First-principles data

LiB$_{2}$CN (space group Pnma)
functional: r²SCAN
bulk elastic modulus: 247 GPa